First-principles data

crystal, symmetry, method, remark, result
ZrInNaF6, #149, LDA+U, doubtful: it relaxed to a cell whose proportions differ from the given one's by over 8%, unit-cell volume (9 atoms) 149.0 Å³
TaNbC2, P-6, PBE, -, unit-cell volume 146.4 Å³; number of formula units Z 3; volume per atom 12.20 Å³
Ga3AgTi2, #44, r²SCAN, -, unit-cell volume (Z = 2) 190.7 Å³
Pd6Ti2ZrMg3, #71, vdW-DF2, -, unit-cell volume (Z = 2) 422.9 Å³; volume per atom 17.62 Å³
Mo3Al2C, P4132, r²SCAN, -, unit-cell volume (Z = 4) 321.8 Å³
SiGe11, P3m1, PET-OMat-S (machine-learned potential), -, unit-cell volume (12 atoms) 282.9 Å³; volume per atom 23.58 Å³
Sc4AgCu2Zn, R-3m, HSE06, -, "unit-cell volume (hexagonal axes, 24 atoms) 444.5 Å³"
ZrGeSb, I4/mmm, r²SCAN+rVV10, -, unit-cell volume (Z = 4) 251.6 Å³; volume per atom 20.97 Å³
Be3Cu, #115, r²SCAN, -, unit-cell volume (Z = 3) 103.9 Å³
Mg36Ir17Ag, P4/mmm, r²SCAN, -, unit-cell volume 900.7 Å³; number of atoms in the cell 54
ZnMg2Te3, #9, PBEsol, -, unit-cell volume (Z = 4) 755.5 Å³
Zn4S3Se, #38, rev-vdW-DF2, -, unit-cell volume 309.8 Å³; number of formula units Z 2; volume per atom 19.36 Å³